With hybrid DFT (HSE06), we obtain for BaCr2O4 (Pmmn) a net moment per formula unit of 0.00 μB.
With DFT (r2SCAN), we obtain for Sc6MnZn5 (No. 71) a net moment per formula unit of 2.92 μB.
Calculations on vanadium(IV) selenide (No. 12) with r²SCAN+rVV10 yield a net moment per formula unit of 1.09 μB.
With r²SCAN+rVV10, we obtain for HgGa2 (No. 164) a net moment per formula unit of 0.00 μB.
Calculations on cattierite (cobalt disulphide) with DFT-PBEsol (remark: doubtful) yield a net moment per formula unit of 0.84 μB.
Calculations on B2CN (P-4m2) with DFT (r2SCAN) yield a net moment per formula unit of 0.00 μB.
With DFT (r2SCAN), we obtain for Sr3RuO6 (No. 14) (remark: the magnetic order is undecided) a net moment per formula unit of 2.0 μB.
With DFT-PBE, we obtain for ZrNbBC (Cmcm) a net moment per formula unit of 0.00 μB.
With DFT (r2SCAN), we obtain for Cu3Au-type PaIr3 a net moment per formula unit of 0.00 μB.
Calculations on YHfTaO6 (No. 33) with hybrid DFT (HSE06) yield a net moment per formula unit of 0.00 μB.
With DFT (r2SCAN), we obtain for HfTa2O6F2 (Cm) a net moment per formula unit of 0.00 μB.
With r²SCAN+rVV10, we obtain for NiSi2Se5F (No. 7) a net moment per formula unit of 0.00 μB.
Calculations on Hf2WMoO8 (No. 65) with DFT-PBEsol (remark: another spin order may be lower) yield a net moment per formula unit of 1.91 μB.
With DFT-PBEsol, we obtain for MgZr4Co5 (P4/mmm) (remark: doubtful) a net moment per formula unit of 2.12 μB.
With DFT (r2SCAN), we obtain for La2Y5Sc2 (No. 2) a net moment per formula unit of 0.00 μB.
Calculations on EuLaZn3In (No. 156) with hybrid DFT (HSE06) (remark: another spin order may be lower) yield a net moment per formula unit of 7.36 μB.
With DFT-PBEsol, we obtain for Fe3Al2Si3O12 (No. 230) (remark: in its own antiferromagnetic order) a net moment per formula unit of 0.00 μB.
Calculations on HgMnBr6 (No. 12) with DFT (LDA) (remark: another spin order may be lower) yield a net moment per formula unit of 3.00 μB.
With DFT (LDA), we obtain for Co4PtFe (No. 25) (remark: another spin order may be lower) a net moment per formula unit of 9.11 μB.
Calculations on TaV3H4 (No. 12) with DFT-PBEsol yield a net moment per formula unit of 0.00 μB.
With DFT (r2SCAN), we obtain for GeIrO3 (No. 162) a net moment per formula unit of 0.00 μB.
With hybrid DFT (HSE06), we obtain for W2TiVO8 (No. 71) (remark: not the ground state) a net moment per formula unit of 2.97 μB.
Calculations on Lu3TiO (No. 221) with DFT (r2SCAN) (remark: doubtful: the run may have ended in a false, metastable or unconverged electronic or spin state) yield a net moment per formula unit of 0.00 μB.
Calculations on CdGaBO4 (No. 82) with hybrid DFT (HSE06) yield a net moment per formula unit of 0.00 μB.